Computed values

crystal  space group  case  theory  remark  result
α-V2O5  -  conduction-band electrons  HSE06+SOC  -  (PF/τ)_max (300 K) 8.3 ×10¹⁰ W/(m K² s); (PF/τ)_max (600 K) 18 ×10¹⁰ W/(m K² s); (PF/τ)_max (900 K) 23 ×10¹⁰ W/(m K² s)
BaCoN  Pnma  -  r²SCAN  -  enthalpy of formation -0.52 eV per atom
GaSnF4  No. 12  conduction-band electrons  HSE06+SOC  -  S at carrier concentration 1e+18 cm⁻³ and T = 600 K -655 μV/K; S at carrier concentration 1e+19 cm⁻³ and T = 600 K -458 μV/K; S at carrier concentration 1e+20 cm⁻³ and T = 600 K -271 μV/K; S at carrier concentration 1e+21 cm⁻³ and T = 600 K -115 μV/K
SrMgNi(PO4)2  No. 2  -  r2SCAN+U  -  RMS atomic displacement (Ni, a axis, 298 K) 0.074 Å; rms displacement of Ni along the b axis at 298 K 0.079 Å; rms thermal displacement of Ni atoms parallel to c at 298 K 0.074 Å; RMS atomic displacement (P, a axis, 298 K) 0.064 Å; rms displacement of P along the b axis at 298 K 0.078 Å; rms thermal displacement of P atoms parallel to c at 298 K 0.072 Å
AgMn4O8  No. 12  -  r2SCAN+U  -  m(Ag) -0.09 Bohr magnetons
Ni5Si3  No. 108  -  r²SCAN  -  DOS at EF 0.28 per eV per atom
MgNiZn  No. 74  -  r²SCAN  -  hyperbolic bandwidth 0.00 eV; mean interband ε″ (800–2500 nm) 31
As39Ge30Te31 glass  -  -  r2SCAN+rVV10  a learned potential made the glass; its conductivities tend to be high  Cahill minimum lattice thermal conductivity at 300 K 0.32 W/(m K); glass-limit thermal conductivity from Cahill's formula for T ≫ ΘD 0.33 W/(m K); longitudinal acoustic velocity 2.65 km/s; shear sound velocity 1.48 km/s